First-principles data

rhombohedral WS$_{2}$, -2.4% uniaxial strain along [1-100]
functional: HSE06+D3
average lateral strain: 0.507 %

barium gold phosphide BaAuP (space group P$\bar{6}$m2, No. 187), +1.5% uniaxial strain along [0001]
functional: r2SCAN
average lateral strain: -0.302 %

IrAg$_{2}$CuAl$_{4}$ intermetallic (space group P3m1, No. 156), +1.6% uniaxial strain along [11-20]
functional: r2SCAN
average lateral strain: -0.514 %